tetragonal Y2Ru5SiB2 [P4/mbm]
functional: r2SCAN
density of states at the Fermi level: 0.71 per eV per atom

monoclinic PaSn4S7 [Cm]
functional: r²SCAN+rVV10
density of states at the Fermi level: 0.40 per eV per atom

tetragonal Pt5AuSi [P4/mmm]
functional: r2SCAN
density of states at the Fermi level: 0.66 per eV per atom

tetragonal MgAg2Sn [P4/mmm]
functional: r2SCAN
density of states at the Fermi level: 0.32 per eV per atom

orthorhombic AgCuS2 [Pmmm]
functional: r2SCAN
density of states at the Fermi level: 0.41 per eV per atom

cubic Ir2Si [Fm-3m]
functional: r2SCAN
density of states at the Fermi level: 0.78 per eV per atom

tetragonal YCu4P3 [P4/nmm]
functional: r2SCAN
density of states at the Fermi level: 0.14 per eV per atom

tetragonal HfCuGe [I4/mmm]
functional: r2SCAN
density of states at the Fermi level: 0.24 per eV per atom